{"compound": "CdCu₂P₈", "space_group": "P1̄", "method": "r²SCAN+rVV10", "E_form [eV atom⁻¹]": -0.1}
{"compound": "Cl₅MnPbTl", "space_group": "C2/c", "method": "r²SCAN+U+rVV10", "E_form [eV atom⁻¹]": -1.4}
{"compound": "Br₂ClNbO", "space_group": "C2", "method": "LDA", "remark": "doubtful: it includes the strain energy of another functional's geometry", "E_form [eV atom⁻¹]": -1.8}
{"compound": "rock-salt BaTe", "space_group": "Fm-3m", "method": "r2SCAN", "E_form [eV atom⁻¹]": -2.1, "measured": "formation enthalpy = -269.6 kJ/mol"}
{"compound": "CsAgBr2", "space_group": "P4/nmm", "method": "PBEsol+D3(BJ)", "E_form [eV atom⁻¹]": -1.3}
{"compound": "S₂SeSn₄Te", "space_group": "C2/m", "method": "PET-OMat-S (machine-learned potential)", "E_form [eV atom⁻¹]": -0.4}
{"compound": "O₈Te₂Zr", "space_group": "P2₁", "system": "spin polarization neglected", "method": "r2SCAN", "E_form [eV atom⁻¹]": -1.7}
{"compound": "Ir₂PdY₃", "space_group": "Cmmm", "method": "r2SCAN", "E_form [eV atom⁻¹]": -0.9}
{"compound": "Hf₃MgNi₈", "space_group": "R3m", "method": "r2SCAN", "E_form [eV atom⁻¹]": -0.4}
{"compound": "IrO₃Sr", "space_group": "Cmcm", "method": "PBEsol", "remark": "doubtful", "E_form [eV atom⁻¹]": -1.7}
{"compound": "CdSeTe₄Zn₄", "space_group": "Imm2", "method": "r2SCAN", "E_form [eV atom⁻¹]": -0.6}
{"compound": "GaLaNPt", "space_group": "P4/nmm", "method": "BEEF-vdW", "E_form [eV atom⁻¹]": -1.0}
{"compound": "PtCuZn3", "space_group": "C2/c", "method": "PET-OMat-S (machine-learned potential)", "E_form [eV atom⁻¹]": -0.3}
{"compound": "BrCl₄IK₂Th", "space_group": "Cm", "method": "PBEsol", "E_form [eV atom⁻¹]": -2.0}
{"compound": "HfInTe₅Y", "space_group": "P3m1", "method": "r²SCAN+rVV10", "E_form [eV atom⁻¹]": -1.0}
{"compound": "Co₂F₁₆Sr₅", "space_group": "Ccce", "method": "r²SCAN+U", "E_form [eV atom⁻¹]": -3.5}
{"compound": "Al₂GeSSe₃Sn", "space_group": "Cm", "method": "r2SCAN", "E_form [eV atom⁻¹]": -0.6}
{"compound": "Ag₃F₇Zr", "space_group": "R3m", "method": "r2SCAN", "E_form [eV atom⁻¹]": -2.5}
{"compound": "HoPt₃", "space_group": "Pm3̄m", "method": "r²SCANh", "E_form [eV atom⁻¹]": -1.2}
{"compound": "BaRhIrGe2", "space_group": "I-4m2", "method": "r2SCAN", "E_form [eV atom⁻¹]": -0.8}
{"compound": "GeInS₃", "space_group": "P3̄1m", "method": "r²SCAN+rVV10", "E_form [eV atom⁻¹]": -0.6}
{"compound": "Fe₂GdGe₂", "space_group": "I4/mmm", "method": "r2SCAN", "E_form [eV atom⁻¹]": -0.4}
{"compound": "Ba₃Ga₄Zn₂", "space_group": "P6̄m2", "method": "r²SCAN+rVV10", "E_form [eV atom⁻¹]": -0.4}
{"compound": "CuScSeSrTe₂", "space_group": "Cmcm", "method": "PET-OMat-S (machine-learned potential)", "E_form [eV atom⁻¹]": -1.2}
{"compound": "CaO₅Te₂", "space_group": "P2₁/c", "method": "r²SCAN, corrected for spin-orbit coupling", "E_form [eV atom⁻¹]": -1.7}
{"compound": "C22H28Cl6O2Sn2", "space_group": "P-1", "method": "r²SCAN+rVV10", "E_form [eV atom⁻¹]": -0.3}
{"compound": "ordered Hf₀.₅Zr₀.₅Br₄", "space_group": "P2", "method": "r²SCAN+rVV10", "remark": "doubtful: it includes the strain energy of another functional's geometry", "E_form [eV atom⁻¹]": -1.8}
{"compound": "Mg₄O₅V", "space_group": "C2/m", "method": "r2SCAN", "E_form [eV atom⁻¹]": -2.8}
{"compound": "BiTl₈", "space_group": "I4/mmm", "method": "r2SCAN", "E_form [eV atom⁻¹]": 0.0}
{"compound": "Ba₈HPd₈Zn₈", "space_group": "Cm", "system": "spin polarization neglected", "method": "r2SCAN", "E_form [eV atom⁻¹]": -0.5}
{"compound": "Co₂In₄SnZr₄", "space_group": "Cmmm", "method": "r2SCAN", "E_form [eV atom⁻¹]": -0.4}
{"compound": "CsK₂P₂RbZn", "space_group": "R3m", "method": "r²SCAN+D4", "remark": "doubtful: it includes the strain energy of another functional's geometry", "E_form [eV atom⁻¹]": -0.5}